| compound | space group | method | result |
|---|---|---|---|
| CaZnSi | P4/nmm | r²SCAN | cell volume (Z = 2) 122.3 Å³ |
| PoI | No. 12 | r2SCAN+rVV10 | unit cell volume (Z = 8) 656.6 Å³; volume per atom 41.04 Å³ |
| tetragonal strontium carbide | No. 139 | GGA-PBEsol | unit-cell volume 110.6 Å³; number of atoms in the cell 6 |
| Zr2SnSi3O12 | No. 141 | r²SCAN | conventional cell volume 780.5 Å³; number of formula units Z 4 |